* SnBa3S (space group Cmcm, orthorhombic): r²SCAN+rVV10 cell volume V (Z = 4) 808.0 Å³
* TaYN2O (space group Pmc2_1, orthorhombic): HSE12+SOC volume of the unit cell 129.0 Å³, number of atoms in the cell 10
* NbCr (space group Pm-3m, cubic): LDA unit cell volume (2 atoms) 28.29 Å³
* ScLuSe2 (space group P-3m1, trigonal): r²SCAN unit cell volume (16 atoms) 342.2 Å³
* AgPtY2 (space group Fm-3m, cubic): PBEsol cell volume (16 atoms) 345.0 Å³
* GaCuBr4 (space group P2/m, monoclinic): PBE+D3(BJ) unit cell volume 148.2 Å³, number of atoms in the cell 6, volume per atom 24.70 Å³
* Cd4MgS4Te (space group I-4m2, tetragonal): PBEsol unit cell volume 520.7 Å³, number of formula units Z 2
* Na5H5O4 (space group C2, monoclinic): r²SCAN unit cell volume (28 atoms) 289.2 Å³